With a thermal average over PBEsol's bands (fitted to HSE06's, with spin-orbit coupling), we obtain for tetragonal AgMgBeAlTe4 [I-4] (carriers: holes) a hole transport effective mass m*σ from HSE06 bands of 0.634 mₑ.
Calculations on zinc-blende beryllium telluride with a thermal average over PBEsol's bands (fitted to HSE06's, with spin-orbit coupling) yield a hole transport effective mass m*σ from HSE06 bands of 0.397 mₑ.